We ran r2SCAN meta-GGA on tetragonal Nb2Ta in I4/mmm and found that its DOS at E_F is 1.31 per eV per atom. We ran r2SCAN meta-GGA on W2IrB2 in Immm and found that its DOS at E_F is 0.36 per eV per atom. We ran r²SCAN+rVV10 on tetragonal Bi8Pd3Sr4 in P-4m2 and found that its DOS at E_F is 0.59 per eV per atom. We ran r2SCAN meta-GGA on hexagonal Fe3WSc2 in P6_3/mmc and found that its DOS at E_F is 0.86 per eV per atom. When orthorhombic BiAu3Sr2 in Fmmm is calculated with r2SCAN meta-GGA, the DOS at E_F is 0.30 per eV per atom. When orthorhombic Mo3Sc in Immm is calculated with r2SCAN meta-GGA, the DOS at E_F is 0.95 per eV per atom. We ran r2SCAN meta-GGA on C36 Co2Ti and found that its DOS at E_F is 0.93 per eV per atom. When HfNiAu in I4mm is calculated with r2SCAN meta-GGA, the DOS at E_F is 0.34 per eV per atom. We ran r2SCAN meta-GGA on triclinic Mo4V7Nb in P-1 and found that its DOS at E_F is 1.15 per eV per atom. We ran r2SCAN meta-GGA on orthorhombic SnGa3Mg in Pmmn and found that its DOS at E_F is 0.39 per eV per atom. We ran r2SCAN meta-GGA on orthorhombic Ir4MgBa2Ge4 in Cmcm and found that its DOS at E_F is 0.40 per eV per atom. When orthorhombic Ru2MnTa3 in Cmmm is calculated with r2SCAN meta-GGA, the DOS at E_F is 0.74 per eV per atom. When SrPd2Si2 in Fddd is calculated with r2SCAN meta-GGA, the DOS at E_F is 0.50 per eV per atom. When C1b SnAuMn is calculated with r2SCAN meta-GGA, the DOS at E_F is 0.28 per eV per atom. We ran r2SCAN meta-GGA on orthorhombic ZnPdLaCa in Amm2 and found that its DOS at E_F is 0.75 per eV per atom. When TmCuPb in P63mc is calculated with r2SCAN meta-GGA, the DOS at E_F is 0.12 per eV per atom. When cubic PdH in Fm-3m is calculated with r2SCAN meta-GGA, the DOS at E_F is 0.22 per eV per atom. We ran r2SCAN meta-GGA on tetragonal Ga3Ir4MnLa2 in P-4m2 and found that its DOS at E_F is 0.36 per eV per atom.